Computed values

r²SCAN run on Pb3MgNb2O9 (Cm) finished: a-axis electron effective mass = 0.52 m₀, electron effective mass me* along the b direction = 1.9 m₀, electron effective mass along [001] = 16 m₀
r²SCAN run on Ca2(OH)2BrCl (P3m1) finished: ab-plane effective electron mass = 0.43 m₀, electron effective mass along [001] = 0.39 m₀
r2SCAN+rVV10 run on TlKCs2Cl4 (P2/m) finished: electron effective mass me* along the b direction = 0.50 m₀, effective mass of electrons at an angle of 8° to [101] = 0.64 m₀, effective mass of electrons at an angle of 8° to [10−1] = 1.4 m₀
r²SCAN run on ZnSmAsO (P4/nmm) finished: ab-plane effective electron mass = 0.20 m₀, electron effective mass along [001] = 1.1 m₀
r2SCAN+rVV10 run on InScSrCl6 (P-31c) finished: ab-plane effective electron mass = 3.6 m₀, electron effective mass along [001] = 2.3 m₀
r²SCAN run on CuInHfSe4 (Imma) finished: a-axis electron effective mass = 0.20 m₀, electron effective mass me* along the b direction = 0.33 m₀, electron effective mass along [001] = 0.54 m₀
r2SCAN+U run on VTaPaO6 (P-31c) finished: ab-plane effective electron mass = 21 m₀
r²SCAN run on TaBi2AgO6 (P21/c) finished: electron effective mass me* along the b direction = 0.38 m₀, effective mass of electrons at an angle of 4° to [10−1] = 0.40 m₀, electron eff. mass (23° off the (100) normal) = 0.82 m₀